Simulation summary

Within vdW-DF-C09, MnSnS3 (R3m) (remark: another spin order may be lower) is found to have a net moment per formula unit of 2.76 μB. Cl9Cs3W2 (No. 160) was studied in r2SCAN+U+rVV10, where its magnetic moment equals 0.00 μB per formula unit. Within r2SCAN meta-GGA, MgO4Tl2 (No. 91) is found to have a magnetic moment per formula unit of 0.00 μB. Within r2SCANh, alpha-zirconium tungstate is found to have a total spin moment of 0.00 μB per formula unit. Ag2SbTe (No. 187) was studied in r2SCAN+rVV10, where its magnetic moment per formula unit equals 0.00 μB. C2WY (No. 194) was studied in DFT (PBE), where its magnetic moment equals 0.00 μB/formula unit. Within DFT (PBE), CaNi3 (No. 166) is found to have a total spin moment of 0.86 μB per formula unit. Ba2IrZnO6 (Fm-3m) was studied in vdW-DF-cx (remark: not the ground state), where its total spin moment equals 2.59 μB per formula unit.